Calculated properties

Sn2Sc6O in #164 by DFT (r2SCAN) → isochoric heat capacity CV at T = 50 K 50.4 J/(mol K), isochoric heat capacity CV at T = 100 K 129.6 J/(mol K), isochoric heat capacity CV at T = 200 K 189.9 J/(mol K), isochoric heat capacity CV at T = 298 K 207.9 J/(mol K), isochoric heat capacity CV at T = 600 K 219.6 J/(mol K), isochoric heat capacity CV at T = 1000 K 223.2 J/(mol K)
InPd2Mg2Sc5 in #127 by DFT (r2SCAN) → E_above_hull 62 meV/atom, energy of cohesion 3.89 eV/atom, D(EF) 0.73 per eV per atom, unrenormalized Sommerfeld coefficient γ0 17.1 mJ/(mol K²), theoretical density 4.45 g/cm^3
BiMg2O4 in C2/m by HSE06, harmonic, at constant volume → heat capacity at 298 K in the harmonic approximation (HSE06) 138.6 J/(mol K)
Co4Ir (1 0 0) in #87, 8.4 Å thick film by PBEsol+DMFT → linear specific heat coefficient γ 85.25 mJ/(mol K²)